r2SCAN gives Ti5TaAl4 (P4/mmm) an electric field gradient Vzz at Ta of 11.4 ×10²¹ V/m², a tantalum electric field gradient (EFG) asymmetry parameter of 0.00, a magnitude of the Ta quadrupole coupling constant of 874 MHz and a max. NQR freq. (Ta) of 187 MHz.